According to r²SCAN, ordered Ni2Ge0.75Si0.25 [P-6m2] has a volume of the unit cell (12 atoms) of 135.7 Å³. According to GGA-PBEsol, HfGe5N8 [I-4] has a volume of the conventional unit cell of 334.3 Å³, a number of atoms in the cell of 28 and a volume per atom of 11.94 Å³.